Calculations on CaZrNbVO8 (I-4m2) with DFT-r2SCAN yield a unit-cell volume (24 atoms) of 318.8 Å³. Calculations on BaB2C4 (P-6, #174) with DFT-r2SCAN yield a unit cell volume (21 atoms) of 279.7 Å³. Calculations on Lu5In3 (P63/mcm) with DFT-r2SCAN yield a unit cell volume of 429.3 Å³, a number of formula units Z of 2 and a volume per atom of 26.83 Å³. With DFT-r2SCAN, we obtain for LuTaO4 (lutetium orthotantalate) (Pc, #7) a unit-cell volume of 146.4 Å³ and a number of formula units Z of 2. With DFT-r2SCAN, we obtain for RaTlIO6 (P312, #149) a volume of the conventional unit cell of 157.0 Å³ and a number of formula units Z of 1. With MACE-MPA-0 (machine-learned potential), we obtain for CoTiSi (P-62m, #189) a conventional cell volume of 116.4 Å³ and a number of formula units Z of 3. With DFT-HSE06, we obtain for NaKSO4 (P3m1, #156) a volume of the unit cell of 199.2 Å³ and a number of atoms in the cell of 14. With DFT-r2SCAN, we obtain for Al4CuPdY2 (Amm2, #38) a cell volume of 296.3 Å³, a number of atoms in the cell of 16 and a volume per atom of 18.52 Å³. Calculations on Pd3Co (P4/mmm, #123) with DFT (LDA) yield a conventional cell volume (4 atoms) of 53.11 Å³. With DFT-r2SCAN, we obtain for Ba3Sn3Bi4 (P21/m) a cell volume V (20 atoms) of 729.6 Å³. Calculations on fluorite-type silicon(IV) oxide with PBE+D3 yield a unit-cell volume of 95.61 Å³ and a number of atoms in the cell of 12. Calculations on AuNiHf2 (P4mm, #99) with DFT-r2SCAN yield a unit cell volume (Z = 1) of 70.47 Å³ and a volume per atom of 17.62 Å³. With DFT-PBE, we obtain for HfZr2TiSi4 (Pm) a conventional cell volume of 135.7 Å³, a number of formula units Z of 1 and a volume per atom of 16.96 Å³. Calculations on FeAgRb2Cl6 (Fm-3m, #225) with r2SCAN+rVV10 yield a cell volume of 1018 Å³, a number of atoms in the cell of 40 and a volume per atom of 25.45 Å³. With PET-OMat-S (machine-learned potential), we obtain for B12SiC (R3m, #160) a cell volume (hexagonal axes) of 338.1 Å³ and a number of atoms in the cell of 42. With DFT-r2SCAN, we obtain for Hf2(CN2)N2 (P-3m1) a volume of the conventional unit cell of 86.03 Å³, a number of atoms in the cell of 7 and a volume per atom of 12.29 Å³. With DFT-PBEsol, we obtain for Ca2MgAsSb (Cmc21) a cell volume V of 542.7 Å³, a number of atoms in the cell of 20 and a volume per atom of 27.13 Å³. Calculations on PbWO3 (Pm-3m) with DFT-PBEsol yield a unit cell volume (Z = 1) of 63.24 Å³. Calculations on VSr4Sb3O14 (Pmc2_1, #26) with r2SCAN+U yield a cell volume of 589.2 Å³, a number of formula units Z of 2 and a volume per atom of 13.39 Å³. With r2SCAN+U, we obtain for Fe2LiF5 (Fddd, #70) a cell volume (64 atoms) of 870.4 Å³. With HSEsol, we obtain for Cd16Hg8Mg7SrSe32 (P-42m, #111) a unit cell volume (Z = 1) of 1791 Å³ and a volume per atom of 27.99 Å³. Calculations on CsFeBP2O9H (P2_1/c, #14) with r2SCAN+U yield a cell volume of 780.0 Å³, a number of atoms in the cell of 60 and a volume per atom of 13.00 Å³. Calculations on InSb2Se3 (C2/m, #12) with r2SCAN+rVV10 yield a unit cell volume (Z = 4) of 694.3 Å³ and a volume per atom of 28.93 Å³. Calculations on Pd3Au2Ga2 (C2/m) with DFT-HSE06 yield a unit cell volume (Z = 2) of 225.1 Å³. With MACE-MPA-0+D3(BJ) (machine-learned potential), we obtain for Sc2ZnSnO6 (P-6m2) a cell volume V (Z = 1) of 122.7 Å³. Calculations on Mn2Si (P4/nmm, #129) with DFT-r2SCAN yield a unit cell volume of 82.32 Å³ and a number of formula units Z of 2. With DFT-r2SCAN, we obtain for TiLiGeBO6 (P1, #1) a volume of the unit cell of 245.0 Å³ and a number of formula units Z of 2. With PET-OMat-S (machine-learned potential), we obtain for Sn2Fe3V3 (P-6m2, #187) a unit cell volume of 117.6 Å³ and a number of formula units Z of 1. Calculations on HfTaMn2 (Fm-3m) with DFT-r2SCAN yield a unit cell volume of 236.5 Å³, a number of formula units Z of 4 and a volume per atom of 14.78 Å³. With rev-vdW-DF2, we obtain for PdTe2 (P-3m1) a unit-cell volume (Z = 1) of 77.46 Å³. With DFT-r2SCAN, we obtain for Pb3Zn4S3Te4 (R3m) a volume of the conventional unit cell (hexagonal axes, Z = 3) of 1282 Å³. Calculations on Sc4NiSb4 (P-43m) with DFT-r2SCAN yield a unit cell volume (Z = 1) of 211.5 Å³.